Computed values

- LaFe2B6 (Immm): r2SCAN nearest neighbours (B–B) 1.75 Å, nearest neighbours (Fe–B) 2.12 Å, nearest neighbours (La–B) 2.83 Å
- K3FeO3 (C2/m), at 300 K: r2SCAN+U median free path (heat carriers) 7.2 nm, median speed (heat carriers) 2.6 km/s, median lifetime (heat carriers) 2.7 ps
- Y$_4$RuAg$_3$ (#123): r2SCAN formation energy -0.34 eV per atom
- YSi(001)/SrSnO$_3$(001): r2SCAN+rVV10 with HSE06 band edges (remark: this method failed a lab check: a barrier's change between two metals on one substrate) electron barrier -0.187 eV, hole barrier 3.76 eV
- TiSnTe (P4/nmm): PBEsol+DMFT calculated band gap 0.00 eV
- AuIn (#11): HSE06 calculated band gap 0.00 eV; vs observed: AuIn (phase not stated): band gap 0 eV (a metal, no gap)
- YZrNi$_4$Ga$_2$ (#187): r2SCAN mean Bader charge (Y) 1.67 e, mean Bader charge (Zr) 1.64 e, mean Bader charge (Ni) -0.80 e, mean Bader charge (Ga) -0.06 e
- V$_3$ICl$_7$ (#156): HSE06 calculated band gap 0.88 eV
- Na$_3$B$_3$O$_5$(OH)$_2$ (#62): r2SCAN calculated band gap 5.21 eV
- HfGeTe4 (Cmc21): r2SCAN+rVV10 energy above hull 0.0 meV/atom, cohesive energy 3.99 eV/atom, density 7.11 g/cm³, formation energy with spin-orbit coupling -0.526 eV/atom; vs observed: density 7.35 g/cm³ (orthorhombic, 113 K, X-ray density)
- Hf$_5$Si (#155): r2SCAN volume 20.6 Å³ per atom
- AgCd$_2$InSe$_4$ (#121), antisite cadmium on the silver sublattice (CdAg): r2SCAN+rVV10 with HSE06 band edges transition level above valence band (+1/0) 1.18 eV, transition level below conduction band (+1/0) 0.01 eV
- InAs0.125P0.875/MgS0.625Te0.375 on InP(110): HSE06+SOC hole barrier from the first layer into the second 0.620 eV, calculated first layer's gap 1.244 eV, calculated second layer's gap 2.818 eV
- Co$_5$Ga$_4$Ge (101) (#123), 11.1 Å film: r2SCAN magnetic moment 0.43 μB per atom
- Cs$_3$ZnCl$_5$ (#140): r2SCAN+rVV10 nearest neighbours (Zn–Cl) 2.26 Å, nearest neighbours (Cs–Cl) 3.40 Å
- NaZn(BH$_4$)$_3$ (#14): r2SCAN electrons per atom (filled shells, Zn 3d) 10, band centre from the valence band top (filled shells, Zn 3d) -4.71 eV, electrons per atom (filled shells, B 2p) 2.9, band centre from the valence band top (filled shells, B 2p) -1.24 eV, electrons per atom (filled shells, H 1s) 1.0, band centre from the valence band top (filled shells, H 1s) -2.59 eV
- Rb$_6$MgCl$_8$ (#225): r2SCAN+rVV10 formation energy -2.26 eV per atom
- C$_{11}$H$_{21}$O$_2$P (#2): r2SCAN+rVV10 calculated band gap 4.36 eV
- Ca$_5$Pt$_2$In (#140): r2SCAN width of hyperbolic range 0.00 eV, mean interband ε2 from 800 to 2500 nm 32
- La2InGa2 (P4/mbm): r2SCAN electrons per atom (filled shells, In 5p) 2.0, band centre from the Fermi level (filled shells, In 5p) -1.92 eV, electrons per atom (filled shells, Ga 4s) 1.1, band centre from the Fermi level (filled shells, Ga 4s) -5.94 eV, electrons per atom (filled shells, Ga 4p) 2.1, band centre from the Fermi level (filled shells, Ga 4p) -1.79 eV
- sulvanite-type copper vanadium telluride, vanadium monovacancy (v$_\text{V}$): r2SCAN+rVV10 with HSE06 band edges (remark: further charges may be stable) unpaired electrons (charge +1) 0.00, unpaired electrons (charge 0) 1, unpaired electrons (charge -1) 2, unpaired electrons (charge -2) 3
- Ca2UO5 (P21/c): r2SCAN mean Bader basin volume (Ca) 12.3 Å³, mean Bader basin volume (U) 14.3 Å³, mean Bader basin volume (O) 15.5 Å³
- BaNbV$_2$O$_8$ (#12): r2SCAN+U site moments (Nb) 0.20 μB, site moments (V) 0.28 μB
- Ti$_4$Mn$_2$N (#227): r2SCAN largest atomic moment 2.80 μB, magnetisation 0.32 T, size of the spin polarisation at Fermi level 1 %, lead of parallel spins over the best other order 71 meV per magnetic atom